We ran r²SCAN+rVV10 on Sr5CaBr12 (space group C2/m) and found that its field gradient Vzz (Ca) is 1.17 ×10²¹ V/m², its field gradient's asymmetry (Ca) is 0.00, its quadrupole coupling size (Ca) is 1.15 MHz and its highest NQR line (Ca) is 0.247 MHz. We ran r²SCAN+rVV10 on the 237Np Mössbauer effect in potassium yttrium neptunium sulfide K2Y2NpS6 (space group #12) and found that its isomer shift against NpAl2 (Np) is -4 mm/s. When trigonal Na4UO2(CO3)3 is calculated with r2SCAN, the distance to the next conduction band is 0.00 eV, the hole density of states mass is 35 m_e, the effective density of valence states at 300 K is 5.1e+21 per cm³ and the distance to the next valence band is 0.00 eV. When the cesium manganese chloride Cs4Mn3Cl10 (space group #139) (evaluated at temperature T = 300 K) is calculated with r²SCAN+U+rVV10, the frequency below which heat is carried (50%) is 38 cm-1 and the frequency below which heat is carried (90%) is 154 cm-1. We ran r²SCAN+rVV10 on the Mn-Fe-Ga compound Mn4FeGa (space group #12) and found that its energy of formation is -0.1 eV per atom. We ran r²SCAN+rVV10 on Cl2 F5 Ru1 (space group #2) and found that its spin polarisation at Fermi level is 69 %. When BaSb2O6(11-20) (P-31m) deposited on LuPO4(110) (I4_1/amd) is calculated with r²SCAN+rVV10, the work of separation is 1.26 J/m², the shortest distance across is 2.02 Å and the interface dipole is -1.45 eV. We ran r²SCAN+U on the rubidium silver copper fluoride Rb3AgCu2F9 (space group #2) and found that its volume is 15 Å³ per atom. We ran PBEsol on Gd3AsO7 (space group C2221) (on the lattice of Gd3NbO7) and found that its largest spin moment on one atom is 6.780 μB. When electrons in SbSiTe3 (space group R-3) is calculated with r²SCAN with spin–orbit coupling (remark: The undoped crystal's own electrons and holes change the coefficient by 10 μV/K or more up to 10¹⁸ per cm³ at 600 K and up to 10¹⁹ at 900 K, and the second set's often at heavier doping and lower temperature too. Those values hang on the gap, and on giving electrons and holes the same relaxation time. r2SCAN usually makes a gap too narrow. HSE06 gives these bands a gap of 0.66 eV), the Seebeck coefficient at 600 K (doping 1e+18 per cm³) is -414 μV/K, the Seebeck coefficient at 600 K (doping 1e+19 per cm³) is -251 μV/K, the Seebeck coefficient at 600 K (doping 1e+20 per cm³) is -159 μV/K and the Seebeck coefficient at 600 K (doping 1e+21 per cm³) is -74 μV/K. We ran r²SCAN+U on the magnesium nickel vanadium oxide Mg13Ni4VO18 (space group #129) (remark: the magnetic order is undecided) and found that its largest atomic moment is 2.23 μB, its magnetisation is 0.00 T and its lead of parallel spins over the best other order is -35 meV per magnetic atom. When the lanthanum indium carbide La9In4C (space group #87) is calculated with r2SCAN, the calculated band gap is 0.0 eV. We ran HSE06 on the barium nickel zirconium sulfide BaNiZrS3 (space group #63) and found that its calculated least direct gap is 0.31 eV, its calculated band gap with spin-orbit coupling is 0.31 eV and its calculated least direct gap with spin-orbit coupling is 0.31 eV. We ran r²SCAN+rVV10 on B on the C site (site 3 of 5) in C5 Nb2 Si3 (space group #156) (substitution level 1/20) and found that its density of states within about 0.4 eV of the Fermi level is 0.318 states/eV per atom. We ran r²SCAN+rVV10 on Fm-3m TiC(100) on Pnnm NiSb2(101) and found that its work of separation is 0.928 J/m², its shortest distance across is 1.96 Å and its contact potential is -0.219 eV. When Ge1 In2 N4 Zn1(101) (space group #121) is calculated with r2SCAN, the surface energy is 1.9 J/m². Experimentally, MgCuZn (phase not stated) has a bulk modulus of 58 GPa. When the Mg-Cu-Zn compound MgCuZn (space group #74) is calculated with r2SCAN, the bulk modulus is 92 GPa. We ran r2SCAN on the V-Rh-Ir compound V12Rh3Ir (space group #47) and found that its mean Bader charge (V) is 0.71 e, its mean Bader charge (Rh) is -2.02 e and its mean Bader charge (Ir) is -2.44 e. Experiment gives SrTiO3 (Pm-3m) a refractive index of 2.49 (average index). Experiment gives SrTiO3 (perovskite, Pm-3m) an electronic permittivity of 5.2. Experiment gives SrTiO3 (phase not stated) a size of the birefringence of 0.0024 (single crystal, fully 18O-substituted, approximate low-temperature maximum, under 1.40 kV/cm along [110], rotating analyzer). When the strontium titanium oxide SrTiO3 (space group #194) is calculated with HSE06, the electronic permittivity is 4.73, the refractive index is 2.17, the birefringence is 0.049, the reflectance below the gap is 0.137 and the electronic polarisability is 8.15 Å³ per formula unit. When Ge1 S3 Sn1(110) (space group #14) (Sn-terminated, with S beneath) is calculated with r²SCAN+rVV10, the outer atoms move out from slab middle (Sn) is -0.43 Å. When Ga2 S1 Te3 Zn1 (space group #1) is calculated with HSE06, the electronic permittivity is 7.81, the refractive index is 2.80, the birefringence is 0.111, the reflectance below the gap is 0.224 and the electronic polarisability is 32.1 Å³ per formula unit. We ran r²SCAN+rVV10 on a-Ge29As22Sb19Te30 (remark: a learned potential made the glass; this method failed its lab check; its conductivities tend to be low) and found that its Allen-Feldman thermal conductivity (100 K) is 0.149 W/(m K), its Allen-Feldman thermal conductivity (150 K) is 0.156 W/(m K), its Allen-Feldman thermal conductivity (200 K) is 0.159 W/(m K), its Allen-Feldman thermal conductivity (250 K) is 0.160 W/(m K), its Allen-Feldman thermal conductivity (400 K) is 0.162 W/(m K) and its Allen-Feldman thermal conductivity (500 K) is 0.162 W/(m K). We ran r²SCAN+U+rVV10 on Br3 I3 Ti2 (space group #189) and found that its hole mass (in the ab plane) is 7.9 m_e and its hole mass (along c) is 1.2 m_e. When the scandium magnesium gold silicide ScMgAu2Si2 (space group #187) is calculated with r2SCAN, the colour CIELAB (L*) is 75, the colour CIELAB (a*) is -2, the colour CIELAB (b*) is 0.00 and the colour CIELAB (C*) is 2. We ran MGGAC on the sodium thallium iodide Na3TlI4 (space group #65) and found that its mean electron mass is 0.55 electron masses. When the Co-Pt compound CoPt3 (space group #129) is calculated with EAM (force field), the bulk modulus is 244 GPa. We ran r2SCAN on V3Si on BeTe(110) and found that its interface energy is 1.37 J/m². When the thallium barium uranium sulfide TlBa3US6 (space group #167) (evaluated at temperature T = 300 K) is calculated with r²SCAN+rVV10, the lattice thermal conductivity is 1.1 W/(m K), the isotopically pure lattice thermal conductivity is 1.1 W/(m K), the lattice thermal conductivity in 100 nm grains is 0.84 W/(m K), the lattice thermal diffusivity is 0.79 mm²/s, the isochoric heat capacity is 1.35 MJ/(m³ K) and the heat capacity weighted anharmonic linewidth percent of frequency is 3.1. We ran r²SCAN with HSE06 band edges on a Zr vacancy in monoclinic ZrO2 (space group #14) (at the chemical potential limit most favorable to the defect) and found that its formation energy with Fermi level at valence band top (charge +3) is 4.06 eV, its formation energy with Fermi level at valence band top (charge +1) is 5.24 eV, its formation energy with Fermi level at valence band top (charge 0) is 6.17 eV, its formation energy with Fermi level at valence band top (charge -1) is 8.03 eV and its formation energy with Fermi level at valence band top (charge -4) is 13.70 eV. When the yttrium manganese carbide Y5Mn2C7 (space group #65) is calculated with r2SCAN, the field gradient Vzz (Mn) is -7.38 ×10²¹ V/m², the field gradient's asymmetry (Mn) is 0.23, the quadrupole coupling size (Mn) is 58.9 MHz and the highest NQR line (Mn) is 17.5 MHz. When C6H6MnN4S2 (space group #14) is calculated with r²SCAN+rVV10, the hole mass (along b) is 19 m_e. We ran HSE06 on the cobalt rhodium sulfide CoRhS3 (space group #148) and found that its calculated band gap is 1.0 eV.